BiPdEr (F-43m) | BEEF-vdW | formation enthalpy -0.85 eV/atom
NiLaCaSi (R3m) | r2SCAN+rVV10 | single-crystal elastic constant C11 75.3 GPa | single-crystal elastic constant C12 33.3 GPa | single-crystal elastic constant C13 13.7 GPa | single-crystal elastic constant C33 50.6 GPa | single-crystal elastic constant C44 6.7 GPa | single-crystal elastic constant C14 4.0 GPa
Na4KRbH6 (C2/m) | r2SCAN+D4 | electron effective mass m* 0.67 mₑ
AgY2La (P4/mmm) | r2SCAN | mean Bader atomic volume of lanthanum 37.2 Å^3 | mean Bader atomic volume of yttrium 23.4 Å^3 | mean Bader atomic volume of silver 33.5 Å^3
AuNi8 (I4/mmm) | MACE-MPA-0 (machine-learned potential) | compression modulus 190 GPa
orthorhombic GeSe, Va_Se | DD-RSH-CAM | (2+/0) level relative to the valence band maximum 0.53 eV | (2+/0) level's depth below the conduction band minimum 0.81 eV
BaNa2OS (Cmcm) | r2SCAN shifted to the HSE06 gap | n∞ 1.93 | high-frequency relative permittivity 3.74 | optical constant n at 589 nm 2.00 | optical anisotropy Δn in the long-wavelength limit 0.015 | birefringence at a wavelength of 589 nm 0.017 | V-number 20
D022 VNi3 (I4/mmm) | HSEsol | min. optical phonon freq. at Γ (imag. as negative) 210.7 cm-1
SrGeO3 (Pm-3m) | revPBE+D3 | shear modulus of a randomly oriented polycrystal 123 GPa | Young's modulus (isotropic average) 296 GPa | isotropic Poisson's ratio 0.202 | single-crystal elastic constant C11 295 GPa | single-crystal elastic constant C12 101 GPa | single-crystal elastic constant C13 101 GPa
AlBe6CuLi (P3m1) | r2SCAN | atomic volume 9.5 Å³/atom
AgLaSrTe2S (Cmcm), conduction-band electrons | HSE06+SOC | maximum PF/τ at 600 K with a Seebeck coefficient of at least 100 μV/K in magnitude 9.9 ×10¹⁰ W/(m K² s)
ZnCaSrAs2 (Cmc21), T = 300 K | r2SCAN+rVV10 | median mean free path of heat-carrying phonons 22 nm | median group velocity of heat-carrying phonons 2.2 km/s | thermal-conductivity-weighted median phonon lifetime 8.5 ps
SnSc6As2S3 (C2/m) | r2SCAN | 3d orbital population per Sc atom (occupied states) 1.9 | barycentre of the filled part of the Sc 3d band referenced to the Fermi energy -3.12 eV | 5s orbital population per Sn atom (occupied states) 1.4 | barycentre of the filled part of the Sn 5s band referenced to the Fermi energy -7.72 eV | 5p orbital population per Sn atom (occupied states) 3.2 | barycentre of the filled part of the Sn 5p band referenced to the Fermi energy -2.07 eV
D019 MoCo3 (P63/mmc) | PBEsol+DMFT | maximum dynamically screened moment of a d shell in the paramagnetic state 0.238 μ_B | largest unscreened (instantaneous) d-shell local moment 1.767 μ_B
NiFeCrO4 (P4122) | r2SCAN+U | electron effective mass m* 13.00 mₑ
SrSnSe2 (P4/mmm) | r2SCAN+rVV10 | magnetic moment 0.00 μ_B/atom